DFT results

Compound	Symmetry	Case	Theory	Remark	Result
rhombohedral ordered MgBr0.5Cl1.5	R-3m, rhombohedral	interstitial Br (Br_i)	r²SCAN+rVV10 with HSE06 band edges	-	N_unpaired (q = +1) 0.00; N_unpaired (q = 0) 1; N_unpaired (q = -1) 0.00
Al3Pt on an a-Al2O3 substrate	-	-	DFT-r2SCAN	a learned potential made the glass; this method failed a lab check: effective work function on HfO₂	effective metal work function 3.683 eV
monoclinic MoCr3Se8	Pm, monoclinic	-	r²SCAN+rVV10	-	mean vibrational wavenumber of the Cr sublattice 251 cm^-1; mean vibrational wavenumber of the Mo sublattice 216 cm^-1; mean vibrational wavenumber of the Se sublattice 166 cm^-1
Ni15Zn4Ge	P4/mmm	-	DFT-r2SCAN	-	volume 11 Å3/atom
tetragonal BiPd6Ca	P4/mmm, tetragonal	-	DFT-r2SCAN	-	mean net atomic charge of Ca from Bader analysis 1.33 e; mean net atomic charge of Pd from Bader analysis -0.34 e; mean net atomic charge of Bi from Bader analysis 0.74 e
orthorhombic Ir2Rh3Y2B4	Fmmm, orthorhombic	-	DFT-r2SCAN	-	theoretical band gap including spin-orbit coupling 0.00 eV
triclinic NiCuF5	P-1, triclinic	-	r²SCAN+U	-	ρλ product along the least favorable axis 76.1 ×10⁻¹⁶ Ω m²; spin polarisation of the current 100 %
TaTiNb4Si4	P4/m	+0.5% biaxial strain in the (001) plane	DFT-PBEsol	-	volume 15 Å3/atom